Calculated properties

* triclinic RbCaFe2Br8 (#2): r2SCAN+U+rVV10 hole mass m_h at 12° off the b-axis 14 mₑ, hole effective mass at 16° from the c* axis 49 mₑ
* schafarzikite-type MnSb2O4: r2SCAN+U hole effective mass along c 1.6 mₑ
* orthorhombic BaScF5 (#71): DFT-r2SCAN hole effective mass along c 7.2 mₑ, hole effective mass along the a axis 7.4 mₑ
* rhombohedral Ho7PtI12 (#148): r2SCAN+rVV10 effective mass of holes in the a–b plane 6.9 mₑ, hole effective mass along c 4.3 mₑ
* orthorhombic LiBiHfS4 (#74): DFT-r2SCAN hole effective mass along c 0.30 mₑ, hole effective mass along the a axis 0.55 mₑ, hole effective mass along [010] 0.80 mₑ
* trigonal MgScInBr6 (#149): r2SCAN+rVV10 effective mass of holes in the a–b plane 0.94 mₑ, hole effective mass along c 0.52 mₑ
* monoclinic Cs2RbTlO3 (#12): r2SCAN+rVV10 hole eff. mass (2° from a) 3.0 mₑ, hole effective mass at 2° from the c* axis 6.5 mₑ, hole effective mass along [010] 7.0 mₑ
* triclinic CsH3P2O7·H2O (#2): DFT-r2SCAN hole eff. mass (13° from a) 12 mₑ, hole mass along an axis tilted 16° from [11−1] 19 mₑ
* monoclinic Ce2I3Cl2 (#12): r2SCAN+U hole effective mass along the a axis 23 mₑ, hole effective mass along [010] 23 mₑ
* trigonal LiTlRuCl6 (#149): r2SCAN+rVV10 effective mass of holes in the a–b plane 11 mₑ
* monoclinic CsW(PO4)2 (#12): r2SCAN+U hole effective mass along the a axis 14 mₑ, hole effective mass along [010] 15 mₑ
* monoclinic KTl3In2I6 (#12): r2SCAN+rVV10 m_h* (15° from c) 0.42 mₑ, m* of holes at 15° from the normal to (100) 0.59 mₑ, hole effective mass along [010] 0.76 mₑ